Mg3VO4 (P63/mmc, hexagonal) / r²SCAN / unit cell volume 301.8 Å³ / number of formula units Z 4
FeIn2SnO6 (R3) / PBEsol / unit cell volume (hexagonal axes) 363.6 Å³ / number of formula units Z 3
MgSc2O (R-3m) / SevenNet-l3i5 (machine-learned potential) / unit cell volume (hexagonal axes) 207.4 Å³ / number of atoms in the cell 12
ErBiW2O9 (Pnma, orthorhombic) / RPBE / unit cell volume 755.6 Å³ / number of formula units Z 4
rosiaite-type calcium metaantimonate / PET-OMat-S+D3(BJ) (machine-learned potential) / unit cell volume (Z = 1) 121.4 Å³
chalcopyrite BeSiAs2 (I-42d, tetragonal) / PBEsol / unit cell volume 301.2 Å³ / number of atoms in the cell 16 / volume per atom 18.82 Å³
Cd8Te7S (F-43m, cubic) / HSE06 / unit cell volume 2170 Å³ / number of formula units Z 4 / volume per atom 33.90 Å³
LiCu2P2 (I4/mmm, tetragonal) / MACE-MPA-0 (machine-learned potential) / unit cell volume 145.6 Å³ / number of atoms in the cell 10
Na2MgBr2Cl2 (Pbam, orthorhombic) / r2SCAN+rVV10 / unit cell volume (14 atoms) 335.2 Å³
carborundum (SiC) (C2/m, monoclinic) / r2SCAN+D3(BJ) / unit cell volume (Z = 8) 171.4 Å³
PbGe9 (Imm2, orthorhombic) / r²SCAN / unit cell volume (Z = 2) 488.4 Å³
HfTa2VC2 (Pm, monoclinic) / r²SCAN / unit cell volume (Z = 1) 81.97 Å³
MnFePt2 (Pmmm, orthorhombic) / PBE / unit cell volume 56.93 Å³ / number of formula units Z 1
TiTa (P3m1, trigonal) / EAM (force field) / unit cell volume (6 atoms) 106.5 Å³
Hg4SSe2Te (I-42m, tetragonal) / r²SCAN / unit cell volume (16 atoms) 479.9 Å³
YGe2 (Fddd, orthorhombic) / MACE-MPA-0 (machine-learned potential) / unit cell volume (24 atoms) 525.7 Å³ / volume per atom 21.91 Å³
BaSrMg12Zn8 (P-6m2, hexagonal) / HSEsol / unit cell volume 472.3 Å³ / number of formula units Z 1 / volume per atom 21.47 Å³
CdGa (Pnma, orthorhombic) / PET-OMAD-S (machine-learned potential) / unit cell volume 163.0 Å³ / number of atoms in the cell 8
Hf3TiC2S2 (P3m1) / r²SCAN / unit cell volume 114.0 Å³ / number of formula units Z 1
magnesium tetraboride (MgB4) (Pnma, orthorhombic) / r²SCAN / unit cell volume (20 atoms) 177.6 Å³
Ca2Zn2As3 (C2/m, monoclinic) / r²SCAN / unit cell volume 607.6 Å³ / number of atoms in the cell 28 / volume per atom 21.70 Å³
NaAg5As2S8 (Pm, monoclinic) / PET-OMAD-S (machine-learned potential) / unit cell volume (16 atoms) 358.6 Å³
RuMo2Pd (P4/mmm) / PET-OMat-S (machine-learned potential) / unit cell volume (Z = 1) 62.38 Å³
ScZrBeAl3 (R-3m, rhombohedral) / r²SCAN / unit cell volume (hexagonal axes, 36 atoms) 600.1 Å³
Ti5Fe4Ga (P4/mmm, tetragonal) / PBEsol / unit cell volume 129.8 Å³ / number of formula units Z 1
Sr2ZrTiO6 (I4/m) / rigid-ion Morse (force field) / unit cell volume 262.0 Å³ / number of formula units Z 2 / volume per atom 13.10 Å³
In (I41/amd) / LDA / unit cell volume 100.2 Å³ / number of atoms in the cell 4
LiTiRuO4 (Imm2, orthorhombic) / r²SCAN / unit cell volume 287.0 Å³ / number of atoms in the cell 28
ZnScInS3 (Cmcm, orthorhombic) / r²SCAN / unit cell volume 535.2 Å³ / number of formula units Z 4
Ni2VSb (Fm-3m, cubic) / PBE / unit cell volume (Z = 4) 223.3 Å³ / volume per atom 13.96 Å³
CaNi2Cd (R-3m, rhombohedral) / r²SCAN / unit cell volume (hexagonal axes) 235.4 Å³ / number of atoms in the cell 12
Ba2S3 (I41md) / r2SCAN+rVV10 / unit cell volume 569.2 Å³ / number of atoms in the cell 20